DFT results

compound	space group	theory	mass that the first step gives off as H2 [%]
Y$_{3}$CaH$_{8}$	Pm$\bar{3}$m	r2SCAN meta-GGA	0.64